Calculated properties

D022 TaPd3 in I4/mmm, -0.5% biaxial strain parallel to (110)
functional: PBEsol+DMFT
Sommerfeld coefficient γ: 3.204 mJ/(mol K²)

hexagonal Y3Al4Si2 in P-62m
functional: r2SCAN
energy above the ground-state hull: 46 meV/atom
cohesive energy of the solid: 4.60 eV per atom
electronic density of states at the Fermi level N(EF): 0.39 per eV per atom
γ_band: 8.28 mJ/(mol K²)
mass density: 4.01 g/cc

monoclinic SrPtSn in P21/c
functional: r2SCAN
energy above the ground-state hull: 0.0 meV/atom
cohesive energy of the solid: 4.51 eV per atom
electronic density of states at the Fermi level N(EF): 0.19 per eV per atom
γ_band: 1.35 mJ/(mol K²)
mass density: 8.34 g/cc
spin-orbit-corrected formation energy per atom: -0.907 eV per atom

tetragonal Sc5GaAl4 in P4/mmm
functional: r2SCAN
energy above the ground-state hull: 26 meV/atom
cohesive energy of the solid: 4.24 eV per atom
electronic density of states at the Fermi level N(EF): 0.40 per eV per atom
γ_band: 9.4 mJ/(mol K²)
mass density: 3.51 g/cc

Ti2AlC MAX phase in P63/mmc
functional: r2SCAN+DMFT at 600 K with a fixed double counting, paramagnetic
paramagnetic DMFT band gap: 0.0 eV
DMFT mass enhancement: 1.11
γ per formula unit (DMFT): 3.1 mJ/(mol K²)
largest equal-time local moment along one axis in DMFT: 1.54 μB
DMFT long-time local moment along one axis in the paramagnetic state, maximum over sites: 0.07 μB
measured: band gap = 0 eV (MAX phase, a metal, no gap), Sommerfeld coefficient = 4.6 mJ/(mol K²) (MAX phase, low-temperature heat capacity)

tetragonal Rh3PtZn4 in P4/mmm
functional: r2SCAN
energy above the ground-state hull: 15 meV/atom
cohesive energy of the solid: 3.98 eV per atom
electronic density of states at the Fermi level N(EF): 0.35 per eV per atom
γ_band: 6.64 mJ/(mol K²)
mass density: 11.79 g/cc
spin-orbit-corrected formation energy per atom: -0.488 eV per atom

hexagonal CsPt in P63/mmc
functional: r2SCAN, harmonic
band-edge frequency ratio f_upper/f_lower of the first phononic bandgap calculated with r2SCAN (1 if no gap exists): 1
ZPVE (r²SCAN): 12.7 meV/atom
vib. entropy (298 K, r2SCAN): 116.2 J/(mol K)

β-YF3-type samarium fluoride (SmF3)
functional: r2SCAN
vibrational contribution to the entropy at 50 K: 5.6 J/(mol K)
vibrational contribution to the entropy at 100 K: 24.0 J/(mol K)
vibrational contribution to the entropy at 200 K: 64.4 J/(mol K)
vibrational contribution to the entropy at 298 K: 96.8 J/(mol K)
vibrational contribution to the entropy at 600 K: 161.2 J/(mol K)
vibrational contribution to the entropy at 1000 K: 210.8 J/(mol K)
measured: SmF3 (phase not stated): standard entropy = 119.2 J/(mol K) (298 K)

rhombohedral Mg4Ag3Ge in R-3m
functional: r2SCAN
energy above the ground-state hull: 73 meV/atom
cohesive energy of the solid: 2.59 eV per atom
electronic density of states at the Fermi level N(EF): 0.29 per eV per atom
γ_band: 5.52 mJ/(mol K²)
mass density: 5.61 g/cc

Mn2Co5 in C2/m
functional: PBEsol+DMFT
Sommerfeld coefficient γ: 62.048 mJ/(mol K²)

NbS in P-6m2, -1% biaxial strain in the (10-10) plane
functional: PBEsol+DMFT
Sommerfeld coefficient γ: 3.598 mJ/(mol K²)

orthorhombic MgZnTe2 in Pna21
functional: r2SCAN+rVV10
heat capacity Cv at 50 K: 40.0 J/(mol K)
heat capacity Cv at 100 K: 69.2 J/(mol K)
heat capacity Cv at 200 K: 89.6 J/(mol K)
heat capacity Cv at 298 K: 94.8 J/(mol K)
heat capacity Cv at 600 K: 98.4 J/(mol K)
heat capacity Cv at 1000 K: 99.2 J/(mol K)

monoclinic In3AlN4 in Cm
functional: r2SCAN
heat capacity Cv at 50 K: 27.2 J/(mol K)
heat capacity Cv at 100 K: 62.4 J/(mol K)
heat capacity Cv at 200 K: 114.4 J/(mol K)
heat capacity Cv at 298 K: 148.0 J/(mol K)
heat capacity Cv at 600 K: 183.2 J/(mol K)
heat capacity Cv at 1000 K: 193.6 J/(mol K)

monoclinic Zn11GaSn in C2/m
functional: r2SCAN
energy above the ground-state hull: 101 meV/atom
cohesive energy of the solid: 1.61 eV per atom
electronic density of states at the Fermi level N(EF): 0.29 per eV per atom
γ_band: 8.8 mJ/(mol K²)
mass density: 7.31 g/cc
spin-orbit-corrected formation energy per atom: 0.103 eV per atom

monoclinic Ni2GaS3 in Cc
functional: PBEsol+DMFT
Sommerfeld coefficient γ: 21.630 mJ/(mol K²)

Ga4TeSe3 in P63mc
functional: r2SCAN+rVV10
vibrational contribution to the entropy at 50 K: 44.0 J/(mol K)
vibrational contribution to the entropy at 100 K: 113.6 J/(mol K)
vibrational contribution to the entropy at 200 K: 223.2 J/(mol K)
vibrational contribution to the entropy at 298 K: 296.0 J/(mol K)
vibrational contribution to the entropy at 600 K: 432.0 J/(mol K)
vibrational contribution to the entropy at 1000 K: 532.8 J/(mol K)

tetragonal Ti2WCu in P4/mmm
functional: PBEsol
lowest zone-center optical phonon frequency (negative if imaginary): 142.8 cm⁻¹
average linear CTE at room temperature: 8.673 ×10⁻⁶ K⁻¹
heat-capacity-weighted average of the mode Grüneisen parameters at room temperature: 1.570
isobaric heat capacity at room temperature: 97.32 J/(mol K)
S at 298.15 K: 129.64 J/(mol K)

1T-niobium ditelluride
functional: r2SCAN+DMFT at 600 K with a fixed double counting, paramagnetic
paramagnetic DMFT band gap: 0.0 eV
DMFT mass enhancement: 1.14
γ per formula unit (DMFT): 5.4 mJ/(mol K²)
largest equal-time local moment along one axis in DMFT: 1.75 μB
DMFT long-time local moment along one axis in the paramagnetic state, maximum over sites: 0.20 μB
measured: NbTe2 (C2/m): band gap = 0 eV (a metal, no gap), Sommerfeld coefficient = 3 mJ/(mol K²)

rhombohedral Sr3BiRhO6 in R-3c
functional: r2SCAN
heat capacity Cv at 50 K: 48 J/(mol K)
heat capacity Cv at 100 K: 120 J/(mol K)
heat capacity Cv at 200 K: 200 J/(mol K)
heat capacity Cv at 298 K: 234 J/(mol K)
heat capacity Cv at 600 K: 263 J/(mol K)
heat capacity Cv at 1000 K: 271 J/(mol K)

Er2Y5Pd2Te2 in Imm2
functional: r2SCAN
heat capacity Cv at 50 K: 138 J/(mol K)
heat capacity Cv at 100 K: 224 J/(mol K)
heat capacity Cv at 200 K: 261 J/(mol K)
heat capacity Cv at 298 K: 268 J/(mol K)
heat capacity Cv at 600 K: 273 J/(mol K)
heat capacity Cv at 1000 K: 274 J/(mol K)

Mg3Pt2Zn in Cmmm
functional: r2SCAN
energy above the ground-state hull: 70 meV/atom
cohesive energy of the solid: 3.64 eV per atom
electronic density of states at the Fermi level N(EF): 0.30 per eV per atom
γ_band: 4.20 mJ/(mol K²)
mass density: 9.16 g/cc
spin-orbit-corrected formation energy per atom: -0.617 eV per atom

triclinic AlCrV2O8 in P-1
functional: a learned potential, harmonic, at constant volume, without any electrons' part, on a structure that the potential relaxed and DFT didn't
harmonic phonon heat capacity at 298 K calculated with a machine-learned potential: 206 J/(mol K)

LaAu2Zn2 in I4/mmm
functional: r2SCAN
energy above the ground-state hull: 1 meV/atom
cohesive energy of the solid: 3.36 eV per atom
electronic density of states at the Fermi level N(EF): 0.57 per eV per atom
γ_band: 6.70 mJ/(mol K²)
mass density: 10.56 g/cc
spin-orbit-corrected formation energy per atom: -0.642 eV per atom

monoclinic MnTi4Se8 in C2/m
functional: r2SCAN
energy above the ground-state hull: 0.0 meV/atom
cohesive energy of the solid: 4.53 eV per atom
electronic density of states at the Fermi level N(EF): 0.36 per eV per atom
γ_band: 11.0 mJ/(mol K²)
mass density: 5.21 g/cc